DFT results

- calcium bismuthide (space group R-3c): MACE-MPA-0 (machine-learned potential) cell volume (hexagonal axes, Z = 6) 1155 Å³
- HfZr3O8 (space group P-4m2): LDA+U unit cell volume 129.3 Å³, number of formula units Z 1
- Cs3Rb2InBr6 (space group C2/m): r2SCAN+rVV10 volume of the unit cell 1021 Å³, number of formula units Z 2
- Ruddlesden-Popper barium orthoplumbate: optB88-vdW unit-cell volume (Z = 2) 260.5 Å³
- AuCu2AsS4 (space group P-42m): PET-MAD-S 1.6 (machine-learned potential) unit-cell volume (8 atoms) 155.9 Å³, volume per atom 19.49 Å³
- Ta2NbW5 (space group P-4m2): hybrid DFT (HSE06) cell volume V (Z = 1) 131.4 Å³, volume per atom 16.43 Å³
- CsAuLiCl3 (space group Ama2): PET-MAD-S 1.6 (machine-learned potential) volume of the conventional unit cell 691.4 Å³, number of formula units Z 4
- PbSO4 (space group I41/a): r2SCAN+rVV10 cell volume V (24 atoms) 312.5 Å³
- AuTe2S (space group Cm): r2SCAN+SOC volume of the conventional unit cell (Z = 2) 217.4 Å³
- Ag2AuIn (space group P3m1): DFT-PBEsol unit cell volume 72.63 Å³, number of formula units Z 1
- MgZr2Ir3 (space group P4/mmm): DFT-PBEsol volume of the conventional unit cell 100.1 Å³, number of atoms in the cell 6, volume per atom 16.69 Å³
- krypton (space group P6_3/mmc): rVV10 volume of the unit cell 84.48 Å³, number of atoms in the cell 2, volume per atom 42.24 Å³
- LuY2BiO7 (space group Cmcm): DFT (r2SCAN) unit cell volume (44 atoms) 600.6 Å³
- Ti4FeIr2Ni (space group R-3m): MACE-MPA-0 (machine-learned potential) cell volume (hexagonal axes) 345.8 Å³, number of atoms in the cell 24
- calcium orthostannate (space group Pbam): DFT (r2SCAN) unit cell volume 182.3 Å³, number of atoms in the cell 14
- Sc5O4 (space group I4/m): DFT (r2SCAN) unit-cell volume 223.0 Å³, number of formula units Z 2, volume per atom 12.39 Å³
- FrOs2O6 (space group Fd-3m): DFT (r2SCAN) unit-cell volume (Z = 8) 1055 Å³
- LaAg3Al2 (space group P6/mmm): HSE12s+SOC cell volume 123.7 Å³, number of atoms in the cell 6
- Fe4Pd (space group Fmmm): MACE-MPA-0 (machine-learned potential) conventional cell volume (Z = 4) 257.0 Å³
- NaBi (space group P4/mmm): PET-OMat-S (machine-learned potential) cell volume (2 atoms) 58.48 Å³
- Li2PtBr5 (space group Cmcm): r2SCAN+rVV10 unit cell volume 832.6 Å³, number of formula units Z 4
- ZrAuAg2 (space group Pmm2): DFT-PBEsol unit cell volume 72.03 Å³, number of atoms in the cell 4
- Ba8PN3I4 (space group R-3m): r2SCAN+rVV10 cell volume V (hexagonal axes) 1606 Å³, number of formula units Z 3
- HfWCN (space group P3m1): DFT-PBE conventional cell volume 45.34 Å³, number of atoms in the cell 4, volume per atom 11.34 Å³
- CaCeNb2O8 (space group I-4): DFT (r2SCAN) conventional cell volume 303.4 Å³, number of atoms in the cell 24, volume per atom 12.64 Å³
- MnCoPt3Ni3 (space group P-4m2): DFT-PBEsol unit-cell volume (8 atoms) 100.6 Å³, volume per atom 12.58 Å³
- Y3CH (space group C2/m): DFT (r2SCAN) unit cell volume 399.6 Å³, number of atoms in the cell 20
- CoNiAl2 (space group Fm-3m): DFT-PBE unit cell volume (16 atoms) 190.9 Å³
- CrPdCuAs (space group I4_1/amd): DFT-PBE volume of the conventional unit cell 466.9 Å³, number of formula units Z 8
- BiTaTe4 (space group R-3m): DFT-PBEsol unit cell volume (hexagonal axes) 517.4 Å³, number of atoms in the cell 18, volume per atom 28.74 Å³
- Rh4Zn3Sn (space group I4/mmm): DFT-PBEsol unit cell volume (Z = 2) 223.0 Å³
- TlNaCdS2 (space group P2/c): PET-MAD-S 1.6 (machine-learned potential) cell volume 307.0 Å³, number of atoms in the cell 10